First-principles data

NiPd2S6 (space group P2_1/c, monoclinic)
functional: r²SCAN+rVV10
net moment per formula unit: 0.00 μB

Ta4W3Ge (space group I4/mcm, tetragonal)
functional: r2SCAN
net moment per formula unit: 0.00 μB

WFePd6 (space group P4/mmm, tetragonal)
functional: r2SCAN
M_tot: 0.00 μB per formula unit

cubic Sr2NiWO6
functional: LDA
remark: doubtful: the run may have ended in a false, metastable or unconverged electronic or spin state
total spin moment: 0.00 μB/formula unit